Calculated properties

compound; symmetry; system; functional; remark; energy relative to the FM-initialized state [meV per Cr atom]
monoclinic Pt₅Pd₃Cr₂; Pm, no. 6; magnetic moments reversed on every other (001) plane; AM05; doubtful: it includes the strain energy of another functional's geometry; -161.8